DFT results

* monoclinic Gd4NCl5 (C2/m, monoclinic): r²SCAN electric field gradient V_zz at N 1.43 ×10²¹ V/m², asymmetry parameter η of the N EFG tensor 0.92, N quadrupolar coupling constant C_Q (absolute value) 0.708 MHz, highest N NQR frequency 0.694 MHz
* KAg2PuCl6 (R-3): r²SCAN+U electric field gradient V_zz at Cl 5.35 ×10²¹ V/m², asymmetry parameter η of the Cl EFG tensor 0.28, Cl quadrupolar coupling constant C_Q (absolute value) 10.6 MHz, highest Cl NQR frequency 5.35 MHz
* orthorhombic GaSm3O6 (Cmc21, orthorhombic): r²SCAN electric field gradient V_zz at Ga -4.22 ×10²¹ V/m², asymmetry parameter η of the Ga EFG tensor 0.32, Ga quadrupolar coupling constant C_Q (absolute value) 17.5 MHz, highest Ga NQR frequency 8.88 MHz
* orthorhombic NiNb3C (Cmcm, orthorhombic): r²SCAN electric field gradient V_zz at Ni -6.76 ×10²¹ V/m², asymmetry parameter η of the Ni EFG tensor 0.08, Ni quadrupolar coupling constant C_Q (absolute value) 26.5 MHz, highest Ni NQR frequency 13.2 MHz, electric field gradient V_zz at C -0.12 ×10²¹ V/m², asymmetry parameter η of the C EFG tensor 0.35